According to r²SCAN, the (10$\bar{1}$0) surface plane of Y$_{2}$Ru$_{3}$Ir (P6$_{3}$/mmc, hexagonal) (Y$_{2}$Ru-terminated, with 2 Ru beneath) has an outward relaxation of surface Y atoms relative to the slab center of 0.09 angstrom and an outward relaxation of surface Ru atoms relative to the slab center of -0.09 angstrom.
According to HSE06, LiCa$_{7}$Y$_{2}$BiS$_{4}$F$_{16}$ (I4mm, tetragonal) has a calculated minimum direct band gap of 1.11 eV.
According to r2SCAN+rVV10, a neutral Sr vacancy in SrBiS$_{2}$F (P4/nmm, tetragonal) (Sr-rich) (remark: ends as another defect, in which one Bi atom has moved into the empty site) has a total moment difference (final − initial) of 0.0 μB.
At the r2SCAN+rVV10 shifted to the HSE06 gap level, RbKAu$_{4}$As$_{2}$ (I$\bar{4}$, tetragonal) shows a refractive index perpendicular to the c axis at 589 nm of 3.22 and a n$_{c}$(589 nm) of 6.06.
According to PBEsol0, Cs3NaS2 (P-4m2) has a calculated minimum vertical band gap of 3.316 eV.
At the PBEsol level, a neutral La interstitial in LaN$_{2}$ (I4/mmm, tetragonal) (24-atom cell, La-rich) shows an energy of formation of 4.9 eV.
According to HISS, MgVPd$_{2}$ (P4/mmm, tetragonal) has an average volume per atom of 15 Å^3/atom.
According to MACE-MPA-0 (machine-learned potential), In$_{2}$Al$_{2}$PSb$_{3}$ (R3m, rhombohedral) has a lowest optical phonon frequency at Γ (imaginary shown as negative) of 32.16 cm-1.